Calculated properties

| compound | space group | method | long-wavelength birefringence in the independent-particle approximation with HSE06 bands | zero-frequency refractive index n(0) from HSE06 bands in the IPA |
|---|---|---|---|---|
| TlMoF$_4$ | C2/c | HSE06 with independent particles, at long wavelengths | 0.037 | 1.74 |